Computed values

tetragonal WSiGe2 (P-4m2) / GGA-PBE / volume of the conventional unit cell (4 atoms) 91.60 Å³
tetragonal Ag8Rh (I4/mmm) / PET-OMat-S (machine-learned potential) / volume of the conventional unit cell (Z = 2) 312.0 Å³ / volume per atom 17.33 Å³